Simulation summary

We ran HSE06 hybrid DFT on davidlloydite (Zn3(AsO4)2·4H2O) and found that its calculated Eg is 5.19 eV.
We ran r2SCAN meta-GGA on Y3GeSe2 (space group No. 71) and found that its calculated Eg is 0.00 eV.
When erlichmanite (OsS2) is calculated with B3LYP, the calculated Eg is 1.50 eV. As measured, it has an optical gap of 2.0 eV (300 K, direct).
We ran DFT (PBEsol) on the (110) surface of Sr2MgSn (space group Fm-3m) (8.5 Å film) and found that its calculated Eg is 0.00 eV.